Computed values

Within r2SCAN, hexagonal rhodium boride (Rh$_{5}$B$_{4}$) (space group P6$_{3}$/mmc) is found to have a magnetic moment of 0.00 μB per formula unit.